First-principles data

When the TaB/H-terminated diamond(111) contact is calculated with r²SCAN, the interfacial energy is 2.31 J/m².

We ran r²SCAN on ZrPd$_{4}$Al$_{3}$ [R$\bar{3}$m] and found that its Zr-site V$_{zz}$ is -4.92 ×10²¹ V/m², its zirconium electric field gradient (EFG) asymmetry parameter is 0.00, its magnitude of the Zr quadrupole coupling constant is 20.9 MHz and its frequency of the uppermost Zr NQR line is 6.28 MHz.

When the (101) surface of SO$_{3}$ [P2$_{1}$2$_{1}$2$_{1}$] is calculated with r²SCAN, the surface IP is 9.82 eV.

We ran r2SCAN shifted to the HSE06 gap on NaGdCr$_{2}$O$_{8}$ [I$\bar{4}$m2] and found that its refractive index n (λ → ∞) is 2.10, its electronic dielectric constant is 4.41, its optical constant n at 589 nm is 2.19, its static electronic birefringence is 0.120, its optical anisotropy Δn (589 nm) is 0.129 and its Abbe coefficient is 16.

We ran r2SCAN+rVV10 on C$_{5}$H$_{6}$NO$_{7}$V$_{3}$ [P2$_{1}$] and found that its E$_{form}$ is -1.20 eV/atom.

When MnFeNiGa [F$\bar{4}$3m] (pressurized to 5 GPa) is calculated with r²SCAN, the average volume per atom is 11.4 A^3/atom.

We ran PBE0-1/3 on ordered HfS$_{0.6}$Se$_{1.4}$ [P3m1] and found that its calculated largest gap near E$_{F}$ is 2.286 eV and its calculated ε(lowest unoccupied) − ε(highest occupied) is 2.286 eV.

We ran r²SCAN on Cr3Ge on ZnS(110) and found that its interfacial energy is 1.70 J/m².